Simulation summary

Sr2MgAsP (Cmc2_1), hole transport; HSE06 + SOC; largest ratio of power factor to scattering time at room temperature with a thermopower of at least 100 μV/K in magnitude: 4.4 ×10¹⁰ W/(m K² s)
SrCuScTe2S (Cmcm), electrons; r2SCAN + SOC (remark: The undoped crystal's own electrons and holes change the coefficient by 10 μV/K or more up to 10¹⁸ per cm³ at 600 K and up to 10¹⁹ at 900 K, and the second set's often at heavier doping and lower temperature too. Those values hang on the gap, and on giving electrons and holes the same relaxation time. r2SCAN usually makes a gap too narrow. HSE06 gives these bands a gap of 0.90 eV); largest ratio of power factor to scattering time at 600 K with a thermopower of at least 100 μV/K in magnitude: 9.7 ×10¹⁰ W/(m K² s)
Mg3HgSe4 (P-43m), electrons; HSE06 + SOC; largest ratio of power factor to scattering time at 900 K with a thermopower of at least 100 μV/K in magnitude: 8.6 ×10¹⁰ W/(m K² s)
HgZnSe2 (Cm), holes; r2SCAN + SOC (remark: The undoped crystal's own electrons and holes change the coefficient by 10 μV/K or more up to 10¹⁸ per cm³ at 600 K and up to 10¹⁹ at 900 K, and the second set's often at heavier doping and lower temperature too. Those values, of which some even have their sign reversed, hang on the gap, and on giving electrons and holes the same relaxation time. r2SCAN usually makes a gap too narrow. HSE06 gives these bands a gap of 0.84 eV); peak thermoelectric power factor per relaxation time at room temperature: 6.7 ×10¹⁰ W/(m K² s); peak thermoelectric power factor per relaxation time at 600 K: 23 ×10¹⁰ W/(m K² s); peak thermoelectric power factor per relaxation time at 900 K: 42 ×10¹⁰ W/(m K² s)
Cu2MgSiTeSe3 (Cm), hole transport; HSE06 + SOC; peak thermoelectric power factor per relaxation time at room temperature: 15 ×10¹⁰ W/(m K² s); peak thermoelectric power factor per relaxation time at 600 K: 40 ×10¹⁰ W/(m K² s); peak thermoelectric power factor per relaxation time at 900 K: 63 ×10¹⁰ W/(m K² s)
AlTaO4 (Pbcn), holes; HSE06 + SOC; peak thermoelectric power factor per relaxation time at room temperature: 18 ×10¹⁰ W/(m K² s); peak thermoelectric power factor per relaxation time at 600 K: 32 ×10¹⁰ W/(m K² s); peak thermoelectric power factor per relaxation time at 900 K: 40 ×10¹⁰ W/(m K² s)
LaGaO3 (I4/mcm), hole transport; r2SCAN + SOC; peak thermoelectric power factor per relaxation time at room temperature: 44 ×10¹⁰ W/(m K² s); peak thermoelectric power factor per relaxation time at 600 K: 72 ×10¹⁰ W/(m K² s); peak thermoelectric power factor per relaxation time at 900 K: 86 ×10¹⁰ W/(m K² s)
Ba3Ge2B6O16 (P-1), holes; r2SCAN + SOC (remark: The holes are so heavy that they may hop rather than move in bands, which the calculation assumes); peak thermoelectric power factor per relaxation time at room temperature: 5.7 ×10¹⁰ W/(m K² s); peak thermoelectric power factor per relaxation time at 600 K: 5.6 ×10¹⁰ W/(m K² s); peak thermoelectric power factor per relaxation time at 900 K: 5.0 ×10¹⁰ W/(m K² s)
Ag2Al2GeO6 (C2/m), hole transport; HSE06 + SOC; peak thermoelectric power factor per relaxation time at room temperature: 12 ×10¹⁰ W/(m K² s); peak thermoelectric power factor per relaxation time at 600 K: 24 ×10¹⁰ W/(m K² s); peak thermoelectric power factor per relaxation time at 900 K: 34 ×10¹⁰ W/(m K² s)
SrCaMgAsP (Cmc2_1), hole transport; HSE06 + SOC; peak thermoelectric power factor per relaxation time at room temperature: 4.8 ×10¹⁰ W/(m K² s); peak thermoelectric power factor per relaxation time at 600 K: 16 ×10¹⁰ W/(m K² s); peak thermoelectric power factor per relaxation time at 900 K: 29 ×10¹⁰ W/(m K² s)
HfPN3 (C2/c), electron transport; HSE06 + SOC; peak thermoelectric power factor per relaxation time at room temperature: 17 ×10¹⁰ W/(m K² s); peak thermoelectric power factor per relaxation time at 600 K: 30 ×10¹⁰ W/(m K² s); peak thermoelectric power factor per relaxation time at 900 K: 39 ×10¹⁰ W/(m K² s)
NaBa4CuO4(CO3)2 (I-42m), electrons; r2SCAN + SOC; peak thermoelectric power factor per relaxation time at room temperature: 7.3 ×10¹⁰ W/(m K² s); peak thermoelectric power factor per relaxation time at 600 K: 13 ×10¹⁰ W/(m K² s); peak thermoelectric power factor per relaxation time at 900 K: 17 ×10¹⁰ W/(m K² s)
Hf2ZrNi4Bi2Sb2 (I-42m), electrons; HSE06 + SOC; peak thermoelectric power factor per relaxation time at room temperature: 10 ×10¹⁰ W/(m K² s); peak thermoelectric power factor per relaxation time at 600 K: 35 ×10¹⁰ W/(m K² s); peak thermoelectric power factor per relaxation time at 900 K: 67 ×10¹⁰ W/(m K² s)
ordered Hg0.5Cd0.5Se (Pmn2_1), electron transport; r2SCAN + SOC (remark: The undoped crystal's own electrons and holes change the coefficient by 10 μV/K or more up to 10¹⁸ per cm³ at 600 K and up to 10¹⁹ at 900 K, and the second set's often at heavier doping and lower temperature too. Those values hang on the gap, and on giving electrons and holes the same relaxation time. r2SCAN usually makes a gap too narrow. HSE06 gives these bands a gap of 0.56 eV); peak thermoelectric power factor per relaxation time at room temperature: 0.55 ×10¹⁰ W/(m K² s); peak thermoelectric power factor per relaxation time at 600 K: 1.9 ×10¹⁰ W/(m K² s); peak thermoelectric power factor per relaxation time at 900 K: 3.9 ×10¹⁰ W/(m K² s)
Ag2MgScF7 (Imm2), hole transport; HSE06 + SOC (remark: The holes are so heavy that they may hop rather than move in bands, which the calculation assumes); peak thermoelectric power factor per relaxation time at room temperature: 4.3 ×10¹⁰ W/(m K² s); peak thermoelectric power factor per relaxation time at 600 K: 3.3 ×10¹⁰ W/(m K² s); peak thermoelectric power factor per relaxation time at 900 K: 2.8 ×10¹⁰ W/(m K² s)
AgPtF5 (C2/c), electron transport; HSE06 + SOC; peak thermoelectric power factor per relaxation time at room temperature: 23 ×10¹⁰ W/(m K² s); peak thermoelectric power factor per relaxation time at 600 K: 36 ×10¹⁰ W/(m K² s); peak thermoelectric power factor per relaxation time at 900 K: 45 ×10¹⁰ W/(m K² s)
BaPt2P3 (P2_1/c), hole transport; r2SCAN + SOC (remark: The undoped crystal's own electrons and holes change the coefficient by 10 μV/K or more up to 10¹⁸ per cm³ at 300 K, up to 10²⁰ at 600 K and up to 10²⁰ at 900 K, and the second set's often at heavier doping and lower temperature too. Those values hang on the gap, and on giving electrons and holes the same relaxation time. r2SCAN usually makes a gap too narrow. HSE06 gives these bands a gap of 0.46 eV); largest ratio of power factor to scattering time at room temperature with a thermopower of at least 100 μV/K in magnitude: 9.5 ×10¹⁰ W/(m K² s)
ordered Ga0.875Al0.125Sb (F-43m), electron transport; HSE06 + SOC; largest ratio of power factor to scattering time at room temperature with a thermopower of at least 100 μV/K in magnitude: 8.6 ×10¹⁰ W/(m K² s); largest ratio of power factor to scattering time at 600 K with a thermopower of at least 100 μV/K in magnitude: 26 ×10¹⁰ W/(m K² s); largest ratio of power factor to scattering time at 900 K with a thermopower of at least 100 μV/K in magnitude: 69 ×10¹⁰ W/(m K² s)
Y11Nb3O24 (P1), electron transport; HSE06 + SOC (remark: The electrons are so heavy that they may hop rather than move in bands, which the calculation assumes); peak thermoelectric power factor per relaxation time at room temperature: 2.6 ×10¹⁰ W/(m K² s); peak thermoelectric power factor per relaxation time at 600 K: 2.1 ×10¹⁰ W/(m K² s); peak thermoelectric power factor per relaxation time at 900 K: 1.9 ×10¹⁰ W/(m K² s)
TeS2 (C2), electron transport; r2SCAN + SOC (remark: The undoped crystal's own electrons and holes change the coefficient by 10 μV/K or more up to 10¹⁸ per cm³ at 900 K, and the second set's often at heavier doping and lower temperature too. Those values hang on the gap, and on giving electrons and holes the same relaxation time. r2SCAN usually makes a gap too narrow. HSE06 gives these bands a gap of 1.77 eV); peak thermoelectric power factor per relaxation time at room temperature: 9.4 ×10¹⁰ W/(m K² s); peak thermoelectric power factor per relaxation time at 600 K: 32 ×10¹⁰ W/(m K² s); peak thermoelectric power factor per relaxation time at 900 K: 58 ×10¹⁰ W/(m K² s)
MgTe (R3m), holes; HSE06 + SOC; peak thermoelectric power factor per relaxation time at room temperature: 7.2 ×10¹⁰ W/(m K² s); peak thermoelectric power factor per relaxation time at 600 K: 18 ×10¹⁰ W/(m K² s); peak thermoelectric power factor per relaxation time at 900 K: 30 ×10¹⁰ W/(m K² s)
Zn2Sn2As3P (C2), electron transport; r2SCAN + SOC (remark: The undoped crystal's own electrons and holes change the coefficient by 10 μV/K or more up to 10¹⁸ per cm³ at 900 K, and the second set's often at heavier doping and lower temperature too. Those values hang on the gap, and on giving electrons and holes the same relaxation time. r2SCAN usually makes a gap too narrow. HSE06 gives these bands a gap of 0.95 eV); peak thermoelectric power factor per relaxation time at room temperature: 8.7 ×10¹⁰ W/(m K² s); peak thermoelectric power factor per relaxation time at 600 K: 30 ×10¹⁰ W/(m K² s); peak thermoelectric power factor per relaxation time at 900 K: 58 ×10¹⁰ W/(m K² s)
pyrargyrite Ag3SbS3 (R3c), holes; HSE06 + SOC; peak thermoelectric power factor per relaxation time at room temperature: 3.0 ×10¹⁰ W/(m K² s); peak thermoelectric power factor per relaxation time at 600 K: 8.2 ×10¹⁰ W/(m K² s); peak thermoelectric power factor per relaxation time at 900 K: 14 ×10¹⁰ W/(m K² s)
Pb(OH)I (Pnma), hole transport; HSE06 + SOC; peak thermoelectric power factor per relaxation time at room temperature: 8.1 ×10¹⁰ W/(m K² s); peak thermoelectric power factor per relaxation time at 600 K: 20 ×10¹⁰ W/(m K² s); peak thermoelectric power factor per relaxation time at 900 K: 30 ×10¹⁰ W/(m K² s)
Hg2ZnS3 (P3m1), hole transport; HSE06 + SOC; peak thermoelectric power factor per relaxation time at room temperature: 9.5 ×10¹⁰ W/(m K² s); peak thermoelectric power factor per relaxation time at 600 K: 21 ×10¹⁰ W/(m K² s); peak thermoelectric power factor per relaxation time at 900 K: 33 ×10¹⁰ W/(m K² s)
zircon ThGeO4, electron transport; r2SCAN + SOC; peak thermoelectric power factor per relaxation time at room temperature: 3.1 ×10¹⁰ W/(m K² s); peak thermoelectric power factor per relaxation time at 600 K: 8.4 ×10¹⁰ W/(m K² s); peak thermoelectric power factor per relaxation time at 900 K: 15 ×10¹⁰ W/(m K² s)
SrIr2Ge2 (I4/mmm), electron transport; HSE06 + SOC; peak thermoelectric power factor per relaxation time at room temperature: 0.012 ×10¹⁰ W/(m K² s); peak thermoelectric power factor per relaxation time at 600 K: 0.055 ×10¹⁰ W/(m K² s); peak thermoelectric power factor per relaxation time at 900 K: 0.14 ×10¹⁰ W/(m K² s)
Ba(BrO3)2·H2O (C2/c), electron transport; r2SCAN + SOC; peak thermoelectric power factor per relaxation time at room temperature: 13 ×10¹⁰ W/(m K² s); peak thermoelectric power factor per relaxation time at 600 K: 24 ×10¹⁰ W/(m K² s); peak thermoelectric power factor per relaxation time at 900 K: 30 ×10¹⁰ W/(m K² s)
ZnInGaTeS3 (P1), electron transport; HSE06 + SOC; largest ratio of power factor to scattering time at room temperature with a thermopower of at least 100 μV/K in magnitude: 1.9 ×10¹⁰ W/(m K² s); largest ratio of power factor to scattering time at 600 K with a thermopower of at least 100 μV/K in magnitude: 5.8 ×10¹⁰ W/(m K² s); largest ratio of power factor to scattering time at 900 K with a thermopower of at least 100 μV/K in magnitude: 16 ×10¹⁰ W/(m K² s)
Ag2PdO2 (Immm), hole transport; HSE06 + SOC; peak thermoelectric power factor per relaxation time at room temperature: 15 ×10¹⁰ W/(m K² s); peak thermoelectric power factor per relaxation time at 600 K: 42 ×10¹⁰ W/(m K² s); peak thermoelectric power factor per relaxation time at 900 K: 72 ×10¹⁰ W/(m K² s)
BiAlF6 (R-3), hole transport; r2SCAN + SOC (remark: The holes are so heavy that they may hop rather than move in bands, which the calculation assumes); peak thermoelectric power factor per relaxation time at room temperature: 9.5 ×10¹⁰ W/(m K² s); peak thermoelectric power factor per relaxation time at 600 K: 9.9 ×10¹⁰ W/(m K² s); peak thermoelectric power factor per relaxation time at 900 K: 8.2 ×10¹⁰ W/(m K² s)
GeS (P4/nmm), hole transport; r2SCAN + SOC (remark: The undoped crystal's own electrons and holes change the coefficient by 10 μV/K or more up to 10¹⁸ per cm³ at 900 K, and the second set's often at heavier doping and lower temperature too. Those values hang on the gap, and on giving electrons and holes the same relaxation time. r2SCAN usually makes a gap too narrow. HSE06 gives these bands a gap of 1.13 eV); peak thermoelectric power factor per relaxation time at room temperature: 32 ×10¹⁰ W/(m K² s); peak thermoelectric power factor per relaxation time at 600 K: 86 ×10¹⁰ W/(m K² s); peak thermoelectric power factor per relaxation time at 900 K: 140 ×10¹⁰ W/(m K² s)